First-principles data

monoclinic Hf2Ti3P2 (C2/m, monoclinic) by r2SCAN => unscreened plasma frequency 1.95 eV, root-mean-square Fermi velocity 1.97 ×10⁵ m/s, ρ0λ product 29.1 ×10⁻¹⁶ Ω m², minimum unscreened plasma frequency 1.75 eV, maximum plasma frequency 2.10 eV, ρλ along the most favorable axis 25.7 ×10⁻¹⁶ Ω m²
rhombohedral ZrGeO3 (R-3, rhombohedral) by derived from AMSET without the carriers' screening of phonons (r²SCAN's bands fitted to HSE06's, with spin-orbit coupling), and from the phonons' Boltzmann equation (r²SCAN+U+rVV10) => ZT_max (p-type, T = 600 K, κph scaled from 300 K) 0.0364
cubic NdFe4Sb12 (Im-3, cubic), (111) surface, top layer 3 Sb (out of NdSb6), then 3 Sb, 4 Fe, 3 Sb, NdSb6 and 3 Sb by r2SCAN => vacuum work function 4.61 eV
orthorhombic PbMg4S3Se2 (Imm2, orthorhombic) by HSE06 => V/N 26.4 A^3/atom